Formula; Symmetry; Theory; Result
Co2RhIr; I-4m2; r²SCAN + SOC; "magnetic anisotropy constant -25.2 MJ/m³; magnetic anisotropy energy -4.0 meV per magnetic atom; spin magnetisation 0.97 T"
Zr3Fe8Ir; R3m; r²SCAN + SOC; "magnetic anisotropy constant 3.37 MJ/m³; magnetic anisotropy energy 0.45 meV per magnetic atom; magnetic anisotropy field 7.0 T; magnetic hardness parameter 1.70; bound on the energy product 292 kJ/m³; spin magnetisation 1.21 T"
Ba3MnN3; P6_3/m; r²SCAN + SOC; "magnetic anisotropy constant 0.23 MJ/m³; magnetic anisotropy energy 0.22 meV per magnetic atom"